DFT results

According to EAM (force field), AgCo7 [P-6m2, No. 187] has a unit cell volume of 95.87 Å³, a number of formula units Z of 1 and a volume per atom of 11.98 Å³.

At the DFT-LDA level, InScCdO4 [Imma, No. 74] shows a unit cell volume of 365.9 Å³ and a number of formula units Z of 4.

At the AM05 level, ordered Cd0.5Zn0.5Au [P4/mmm, No. 123] shows a unit cell volume of 67.47 Å³ and a number of atoms in the cell of 4.

At the r²SCAN level, CsICl2 [R-3m, No. 166] shows a unit cell volume (hexagonal axes) of 435.2 Å³ and a number of formula units Z of 3.

At the r²SCAN+SOC level, InAgAt4 [I-4, No. 82] shows a unit cell volume of 555.2 Å³ and a number of atoms in the cell of 12.

At the r²SCAN+SOC level, AuNb [Pmma, No. 51] shows a unit cell volume of 68.91 Å³, a number of atoms in the cell of 4 and a volume per atom of 17.23 Å³.

At the SevenNet-l3i5 (machine-learned potential) level, MnBi2ScO6 [R3, No. 146] shows a unit cell volume (hexagonal axes, Z = 3) of 405.7 Å³.

According to GGA-PBE, TiO2 [Fd-3m, No. 227] has a unit cell volume (24 atoms) of 591.3 Å³.

According to GGA-PBEsol, alpha-Sn [Fd-3m] has a unit cell volume of 280.1 Å³ and a number of atoms in the cell of 8.

At the PBE+D3(BJ) level, MoSeTe [R3m, No. 160] shows a unit cell volume (hexagonal axes, 9 atoms) of 196.0 Å³.

At the HSE level, AuLi4NI2 [Immm, No. 71] shows a unit cell volume (Z = 2) of 339.6 Å³ and a volume per atom of 21.22 Å³.

According to GGA-PBE, wurtzite CdS has a unit cell volume of 105.3 Å³ and a number of atoms in the cell of 4.